Calculated properties

RaSr (Pm3̄m, no. 221)
functional: PBEsol with the coupling to phonons
linear specific heat coefficient: 6.16 mJ/(mol K²)

LiTiRuGe (F4̄3m, no. 216)
functional: PBEsol with the coupling to phonons
linear specific heat coefficient: 26.68 mJ/(mol K²)

BiPdS (P213)
functional: PBEsol with the coupling to phonons
linear specific heat coefficient: 4.61 mJ/(mol K²)

Pd2ZnSb (Fm-3m)
functional: PBEsol with the coupling to phonons
linear specific heat coefficient: 4.98 mJ/(mol K²)

AcOsN₃ (Pm3̄m, no. 221)
functional: PBEsol with the coupling to phonons
linear specific heat coefficient: 7.08 mJ/(mol K²)

BaRhIrAs₂ (I4̄m2, no. 119)
functional: PBEsol with the coupling to phonons
linear specific heat coefficient: 9.88 mJ/(mol K²)

PdH (P3m1, no. 156)
functional: PBEsol with the coupling to phonons
linear specific heat coefficient: 1.68 mJ/(mol K²)

SrAgH₃ (Pm3̄m, no. 221)
functional: PBEsol with the coupling to phonons
linear specific heat coefficient: 0.68 mJ/(mol K²)